compound Ni₂Ga₃; r2SCAN; volume change relative to the constituent elements -13.6 %; enthalpy of formation -206.0 kJ/mol; energy relative to the lowest-energy decomposition products -20.0 kJ/mol
compound Pt₂Ga; r2SCAN; volume change relative to the constituent elements -10.1 %; enthalpy of formation -165.9 kJ/mol; energy relative to the lowest-energy decomposition products -6.3 kJ/mol; Young's modulus E 198 GPa; incompressibility 210 GPa; G 74 GPa
PdSn2 with In on 8 of 16 Sn sites; r2SCAN; volume change relative to the constituent elements -7.34 %; enthalpy of formation -0.466 eV/atom; energy relative to the lowest-energy decomposition products -0.0083 eV/atom
FeSn alloyed with Ga at 1 of 12 Sn positions; r2SCAN; volume change relative to the constituent elements -6.72 %; enthalpy of formation -0.00149 eV/atom; energy relative to the lowest-energy decomposition products 0.020 eV/atom
compound NiGa; r2SCAN; volume change relative to the constituent elements -19.8 %; enthalpy of formation -69.6 kJ/mol; energy relative to the lowest-energy decomposition products 7.6 kJ/mol; Young's modulus E 140 GPa; incompressibility 176 GPa; G 51 GPa
Au5Zn8 with Pd on 2 of 10 Au sites; r2SCAN; volume change relative to the constituent elements -1.11 %; enthalpy of formation -0.2485 eV/atom; energy relative to the lowest-energy decomposition products 0.0119 eV/atom
NiAl3 with Fe on 2 of 8 Ni sites; r2SCAN; volume change relative to the constituent elements -2.33 %; enthalpy of formation -0.347 eV/atom; energy relative to the lowest-energy decomposition products 0.012 eV/atom
CuSn co-doped with Co (1 of 10 Cu sites) and In (5 of 10 Sn sites); r2SCAN; volume change relative to the constituent elements -4.09 %; enthalpy of formation -0.0145 eV/atom; energy relative to the lowest-energy decomposition products 0.023 eV/atom
Cu₆Sn₅ alloyed with Pb at 2 of 10 Sn positions; r2SCAN; volume change relative to the constituent elements -5.46 %; enthalpy of formation -0.0002 eV/atom; energy relative to the lowest-energy decomposition products 0.0375 eV/atom
AuIn₂ co-doped with Cu (3 of 7 Au sites) and Zn (7 of 14 In sites); r2SCAN (remark: it fails the test of stability); volume change relative to the constituent elements 5.52 %; enthalpy of formation -0.1211 eV/atom; energy relative to the lowest-energy decomposition products 0.0983 eV/atom
Au₂Ga alloyed with Pt at 8 of 16 Au positions; r2SCAN (remark: it fails the test of stability); volume change relative to the constituent elements -4.04 %; enthalpy of formation -0.349 eV/atom; energy relative to the lowest-energy decomposition products 0.102 eV/atom
compound Au₂Al; r2SCAN; volume change relative to the constituent elements -3.06 %; enthalpy of formation -92.04 kJ/mol; energy relative to the lowest-energy decomposition products -3.09 kJ/mol
Ag₃Sn co-doped with Cu (4 of 18 Ag sites) and Pb (1 of 6 Sn sites); r2SCAN (remark: it fails the test of stability); volume change relative to the constituent elements -5.34 %; enthalpy of formation 0.0433 eV/atom; energy relative to the lowest-energy decomposition products 0.063 eV/atom
Au₃In₂ co-doped with Pd (6 of 12 Au sites) and Sb (4 of 8 In sites); r2SCAN; volume change relative to the constituent elements -4.54 %; enthalpy of formation -0.309 eV/atom; energy relative to the lowest-energy decomposition products 0.038 eV/atom
Cu5Zn8 with Pt on 4 of 10 Cu sites and In on 5 of 16 Zn sites; r2SCAN (remark: it fails the test of stability); volume change relative to the constituent elements -7.39 %; enthalpy of formation -0.265 eV/atom; energy relative to the lowest-energy decomposition products 0.061 eV/atom
CuAl₂ co-doped with Au (3 of 8 Cu sites) and Bi (6 of 16 Al sites); r2SCAN (remark: it fails the test of stability); volume change relative to the constituent elements -1.98 %; enthalpy of formation 0.00249 eV/atom; energy relative to the lowest-energy decomposition products 0.27 eV/atom